Calculations on MgSi2B12 in Cmc2_1 with DFT-HSE06 yield a calculated Eg^dir of 2.86 eV.
With DFT-r2SCAN, we obtain for SmTiO3Cl in C2/m an electron–LO-phonon coupling constant αe of 10.1 and an average ħω_LO of 57 meV.
With r²SCAN+SOC, we obtain for the (11-20) surface of La2AgSi3 in P-6m2 (4.2 Å film) an electronic density of states near the Fermi level (within about 0.2 eV) of 0.476 states/eV per atom.
With r²SCAN+rVV10 with HSE06 band edges, we obtain for a vacancy on the W sublattice in W3MoSe8 in P-6m2 (Wyck. 1a, frac. coords. 0 0 0, most defect-favoring growth limit) (remark: further charges may be stable) a formation energy (EF = Eg/2) of 3.28 eV.
Calculations on MgGaMoO4 in Imma with r²SCAN+U yield an rms displacement u_rms of Mg along [100] at T = 298 K of 0.071 Å, an RMS atomic displacement (Mg, b axis, 298 K) of 0.068 Å, a u_rms,∥c(Mg, 298 K) of 0.070 Å, an rms displacement u_rms of Ga along [100] at T = 298 K of 0.061 Å, an RMS atomic displacement (Ga, b axis, 298 K) of 0.060 Å and a u_rms,∥c(Ga, 298 K) of 0.059 Å.
Calculations on a neutral vacancy on the Si sublattice in Ba3SiO5 in I4/mcm (Si-rich conditions) with DFT-r2SCAN yield a ΔM_net of 0.0 Bohr magnetons.
With DFT-r2SCAN, we obtain for Ni7ZnP2 in I4/mmm an absorption cross section per unit volume of a small sphere in water from 400 to 700 nm of 18 μm²/μm³ and an absorption cross section per unit volume of a small sphere in water from 700 to 1350 nm of 4.6 μm²/μm³.
Calculations on BaSrLaRuO6 in F-43m with r²SCAN+rVV10 (remark: not the ground state) yield a ΔEf of -2.65 eV/atom.